First-principles data

We ran r²SCAN on Nb₂WCN₂ (P3m1) and found that its unit cell volume is 64.50 Å³ and its number of atoms in the cell is 6.
When BaRuPtO₆ (P3̄1m) is calculated with SevenNet-l3i5 (machine-learned potential), the cell volume (18 atoms) is 277.1 Å³ and the volume per atom is 15.40 Å³.